DFT (PBEsol) run on LuScIn4S8 in C2/m finished: unit cell volume = 655.6 Å³, number of formula units Z = 2
r2SCAN+rVV10 run on Ag5PO4 in P2 finished: unit cell volume = 1134 Å³, number of formula units Z = 8
DFT (r2SCAN) run on Hf3C2O in C2/m finished: unit cell volume (24 atoms) = 295.4 Å³
r2SCANh run on RbKHg2Sb2Te5Se in Pmn21 finished: unit cell volume = 924.2 Å³, number of atoms in the cell = 24